Simulation summary

- SrZnGaO (P4/nmm, No. 129): r²SCAN cell volume 142.1 Å³, number of atoms in the cell 8
- Ta2IrRu5Si4 (I4/mmm, No. 139): r²SCAN cell volume V (24 atoms) 324.7 Å³
- TaSi2C3 (P6_3mc, No. 186): MS-PBEl unit-cell volume 140.4 Å³, number of atoms in the cell 12
- Ta3Sc2S6 (R32): GGA-PBEsol volume of the unit cell (hexagonal axes) 560.3 Å³, number of atoms in the cell 33, volume per atom 16.98 Å³
- InGaNSb (P3m1, No. 156): PET-OMat-S (machine-learned potential) unit cell volume (4 atoms) 89.61 Å³
- MgCd2Cl6 (C2/m, No. 12): SevenNet-l3i5+D3(BJ) (machine-learned potential) cell volume V (Z = 2) 434.0 Å³
- PtCu5 (C2/m, No. 12): GGA-PBEsol conventional cell volume (Z = 2) 144.9 Å³
- LaRu3Ge2 (P6/mmm): DFT-LDA volume of the unit cell (Z = 1) 101.4 Å³
- Pb2CrOsO6 (Fm-3m, No. 225): r²SCAN cell volume (Z = 4) 486.0 Å³
- EuBi2O4Br (P4/mmm, No. 123): PET-OMat-S (machine-learned potential) volume of the unit cell (8 atoms) 147.7 Å³, volume per atom 18.47 Å³
- Fe6ZnAlC2 (R-3m, No. 166): r²SCAN unit cell volume (hexagonal axes) 337.2 Å³, number of atoms in the cell 30, volume per atom 11.24 Å³
- Sn2CuIn (P4/mmm, No. 123): vdW-DF-cx unit cell volume (4 atoms) 90.71 Å³, volume per atom 22.68 Å³